DFT results

compound	symmetry	method	result
Y2CSe	P63/mmc	r²SCAN+D3(BJ)-ATM+SOC	unit-cell volume 161.1 Å³; number of atoms in the cell 8; volume per atom 20.14 Å³
tetragonal Al3Ga2Sb5	I-4m2	DFT (r2SCAN)	unit-cell volume 586.1 Å³; number of formula units Z 2; volume per atom 29.31 Å³